DFT results

r²SCAN gives Hf1 P4 Pd4 Ti1 Zr1 (space group Pm, no. 6) a Hf 5d electron count per atom (filled states) of 3.0, a DOS-weighted average of E − EF over occupied Hf 5d states of -3.41 eV, a Zr 4d electron count per atom (filled states) of 3.1, a DOS-weighted average of E − EF over occupied Zr 4d states of -3.22 eV, a Ti 3d electron count per atom (filled states) of 2.9 and a DOS-weighted average of E − EF over occupied Ti 3d states of -2.37 eV. r²SCAN gives Mg1 Zn5 (space group P6/mmm, no. 191) a Zn 3d electron count per atom (filled states) of 10 and a DOS-weighted average of E − EF over occupied Zn 3d states of -8.14 eV. r²SCAN gives Al3 Co2 Ni1 (space group P4/mmm, no. 123) a Co 3d electron count per atom (filled states) of 8.1, a DOS-weighted average of E − EF over occupied Co 3d states of -2.07 eV, a Ni 3d electron count per atom (filled states) of 9.0, a DOS-weighted average of E − EF over occupied Ni 3d states of -2.53 eV, an Al 3p electron count per atom (filled states) of 2.4 and a DOS-weighted average of E − EF over occupied Al 3p states of -4.49 eV. r²SCAN gives Ag1 Pd1 Te1 (space group F-43m, no. 216) an Ag 4d electron count per atom (filled states) of 9.9, a DOS-weighted average of E − EF over occupied Ag 4d states of -4.26 eV, a Pd 4d electron count per atom (filled states) of 9.4, a DOS-weighted average of E − EF over occupied Pd 4d states of -2.86 eV, a Te 5s electron count per atom (filled states) of 1.8 and a DOS-weighted average of E − EF over occupied Te 5s states of -11.88 eV. r2SCAN+rVV10 gives Rb3ScCl6 (space group Fm-3m) a Rb 4p electron count per atom (filled states) of 6.0, a centroid of the occupied Rb 4p PDOS (E_VBM = 0) of -8.81 eV, a Sc 3d electron count per atom (filled states) of 1.5, a Cl 3p electron count per atom (filled states) of 5.6 and a centroid of the occupied Cl 3p PDOS (E_VBM = 0) of -1.04 eV. r2SCAN+rVV10 gives Ga1 I6 Tl5 (space group C2/m, no. 12) a Tl 6s electron count per atom (filled states) of 2.0, a centroid of the occupied Tl 6s PDOS (E_VBM = 0) of -4.41 eV, a Tl 6p electron count per atom (filled states) of 1.0, a Ga 4s electron count per atom (filled states) of 2.0, a centroid of the occupied Ga 4s PDOS (E_VBM = 0) of -3.53 eV and a Ga 4p electron count per atom (filled states) of 1.0. r²SCAN gives Fe1 Ga1 La4 (space group P-1, no. 2) a Ga 4s electron count per atom (filled states) of 1.2, a DOS-weighted average of E − EF over occupied Ga 4s states of -5.76 eV, a Ga 4p electron count per atom (filled states) of 2.1 and a DOS-weighted average of E − EF over occupied Ga 4p states of -1.22 eV. r²SCAN gives Co1 In3 Lu8 (space group P63mc, no. 186) an In 5s electron count per atom (filled states) of 1.1, a DOS-weighted average of E − EF over occupied In 5s states of -5.98 eV, an In 5p electron count per atom (filled states) of 2.6 and a DOS-weighted average of E − EF over occupied In 5p states of -1.98 eV. r²SCAN gives B2 K2 La2 O7 (space group P21/c, no. 14) a K 3p electron count per atom (filled states) of 6.0, a centroid of the occupied K 3p PDOS (E_VBM = 0) of -12.16 eV, a La 5d electron count per atom (filled states) of 1.1, a centroid of the occupied La 5d PDOS (E_VBM = 0) of -2.43 eV, a La 4f electron count per atom (filled states) of 0.2 and a centroid of the occupied La 4f PDOS (E_VBM = 0) of -1.37 eV. r²SCAN gives Cs3SrMg2H9 (space group P-3m1) a Cs 5p electron count per atom (filled states) of 6.0, a centroid of the occupied Cs 5p PDOS (E_VBM = 0) of -7.38 eV, a H 1s electron count per atom (filled states) of 1.6 and a centroid of the occupied H 1s PDOS (E_VBM = 0) of -1.10 eV. r2SCAN+U+rVV10 predicts that MoBrCl3 (space group P-1) has a Mo 4d electron count per atom (filled states) of 4.5, a Br 4p electron count per atom (filled states) of 5.2, a centroid of the occupied Br 4p PDOS (E_VBM = 0) of -2.51 eV, a Cl 3p electron count per atom (filled states) of 5.3 and a centroid of the occupied Cl 3p PDOS (E_VBM = 0) of -2.51 eV. r²SCAN gives Al2 Cu1 Zr1 (space group R-3m, no. 166) a Zr 4d electron count per atom (filled states) of 3.2, a DOS-weighted average of E − EF over occupied Zr 4d states of -1.72 eV, a Cu 3d electron count per atom (filled states) of 9.7, a DOS-weighted average of E − EF over occupied Cu 3d states of -3.84 eV, an Al 3p electron count per atom (filled states) of 2.5 and a DOS-weighted average of E − EF over occupied Al 3p states of -3.50 eV. r²SCAN predicts that Ag2 Au9 Sn1 (space group P4/mmm, no. 123) has an Ag 4d electron count per atom (filled states) of 9.9, a DOS-weighted average of E − EF over occupied Ag 4d states of -4.55 eV, an Au 5d electron count per atom (filled states) of 9.8, a DOS-weighted average of E − EF over occupied Au 5d states of -4.41 eV, a Sn 5s electron count per atom (filled states) of 1.7 and a DOS-weighted average of E − EF over occupied Sn 5s states of -7.32 eV. r2SCAN+rVV10 predicts that Pt1 Te5 (space group C2/m, no. 12) has a Pt 5d electron count per atom (filled states) of 8.8, a DOS-weighted average of E − EF over occupied Pt 5d states of -4.12 eV, a Te 5s electron count per atom (filled states) of 1.9, a DOS-weighted average of E − EF over occupied Te 5s states of -11.74 eV, a Te 5p electron count per atom (filled states) of 4.0 and a DOS-weighted average of E − EF over occupied Te 5p states of -3.62 eV. r2SCAN+rVV10 predicts that Au1 Cs1 Se4 (space group Cmcm, no. 63) has a Cs 5p electron count per atom (filled states) of 6.0, a centroid of the occupied Cs 5p PDOS (E_VBM = 0) of -8.52 eV, an Au 5d electron count per atom (filled states) of 9.4, a centroid of the occupied Au 5d PDOS (E_VBM = 0) of -4.64 eV, a Se 4p electron count per atom (filled states) of 4.4 and a centroid of the occupied Se 4p PDOS (E_VBM = 0) of -3.03 eV. r2SCAN+rVV10 predicts that Ba1 Cl6 Pt1 (space group R-3m, no. 166) has a Ba 5p electron count per atom (filled states) of 6.0, a centroid of the occupied Ba 5p PDOS (E_VBM = 0) of -11.49 eV, a Pt 5d electron count per atom (filled states) of 8.0, a centroid of the occupied Pt 5d PDOS (E_VBM = 0) of -3.55 eV, a Cl 3p electron count per atom (filled states) of 5.4 and a centroid of the occupied Cl 3p PDOS (E_VBM = 0) of -2.01 eV.